We ran PET-OMat-S (machine-learned potential) on MnP-type PtSi and found that its cell volume is 122.5 Å³, its number of formula units Z is 4 and its volume per atom is 15.31 Å³.
We ran PBE+D3(BJ) on Bi$_2$SeTe$_2$ (space group R3m, #160) and found that its cell volume (hexagonal axes, Z = 3) is 474.6 Å³.
When cubic Sn$_2$K$_2$O$_3$ is calculated with r²SCAN, the cell volume is 584.6 Å³ and the number of atoms in the cell is 28.
We ran PBEsol on SnMg$_3$Se$_4$ (space group I$\bar{4}$2m, #121) and found that its cell volume (16 atoms) is 458.6 Å³.
When SbGaN$_2$ (space group P3m1, #156) is calculated with PBE, the cell volume (4 atoms) is 68.02 Å³.
When ZnCaSi (space group I4$_1$md, #109) is calculated with SevenNet-l3i5 (machine-learned potential), the cell volume (12 atoms) is 258.7 Å³.
When Ba2ZnCd3Al2Si2 (space group C2) is calculated with PBEsol, the cell volume is 458.5 Å³, the number of atoms in the cell is 20 and the volume per atom is 22.93 Å³.
We ran PET-OMat-S (machine-learned potential) on Li2GaAlO4 (space group C2/m) and found that its cell volume is 139.5 Å³ and its number of formula units Z is 2.